First-principles data

At the DFT (r2SCAN) level, NiBiSb (Pmn2_1) shows a small-sphere absorption in water over the 400–700 nm range of 11 μm²/μm³ and a small-sphere absorption in water over the 700–1350 nm range of 3.8 μm²/μm³. At the DFT (r2SCAN) level, Sr3Ga4Ge2 (C2/m) shows a small-sphere absorption in water over the 400–700 nm range of 12 μm²/μm³ and a small-sphere absorption in water over the 700–1350 nm range of 7.4 μm²/μm³. At the DFT (r2SCAN) level, CaNiGaSi (R3m) shows a small-sphere absorption in water over the 400–700 nm range of 23 μm²/μm³ and a small-sphere absorption in water over the 700–1350 nm range of 10 μm²/μm³. According to DFT (r2SCAN), Mg2Pt2Ga (C2/c) has a small-sphere absorption in water over the 400–700 nm range of 20 μm²/μm³ and a small-sphere absorption in water over the 700–1350 nm range of 5.5 μm²/μm³. According to DFT (r2SCAN), Ti5AlSb2 (I4/mcm) has a small-sphere absorption in water over the 400–700 nm range of 16 μm²/μm³ and a small-sphere absorption in water over the 700–1350 nm range of 6.0 μm²/μm³. According to DFT (r2SCAN), Sr2CaAg3 (P-3m1) has a small-sphere absorption in water over the 400–700 nm range of 35 μm²/μm³ and a small-sphere absorption in water over the 700–1350 nm range of 13 μm²/μm³. According to DFT (r2SCAN), Ta2Cr3Cu (P63/mmc) has a small-sphere absorption in water over the 400–700 nm range of 10 μm²/μm³ and a small-sphere absorption in water over the 700–1350 nm range of 3.6 μm²/μm³. According to DFT (r2SCAN), Mg6Cu2Ag (Immm) has a small-sphere absorption in water over the 400–700 nm range of 10 μm²/μm³ and a small-sphere absorption in water over the 700–1350 nm range of 1.6 μm²/μm³. According to DFT (r2SCAN), In4Sn3 (R-3m) has a small-sphere absorption in water over the 400–700 nm range of 5.1 μm²/μm³ and a small-sphere absorption in water over the 700–1350 nm range of 1.5 μm²/μm³. According to r2SCAN+rVV10, BaYAu2Sb2 (P-3m1) has a small-sphere absorption in water over the 400–700 nm range of 16 μm²/μm³ and a small-sphere absorption in water over the 700–1350 nm range of 3.0 μm²/μm³. At the DFT (r2SCAN) level, La3Ag2Ga9 (Immm) shows a small-sphere absorption in water over the 400–700 nm range of 12 μm²/μm³ and a small-sphere absorption in water over the 700–1350 nm range of 4.4 μm²/μm³. According to DFT (r2SCAN), La3CoGa10 (Pmmm) has a small-sphere absorption in water over the 400–700 nm range of 13 μm²/μm³ and a small-sphere absorption in water over the 700–1350 nm range of 4.8 μm²/μm³.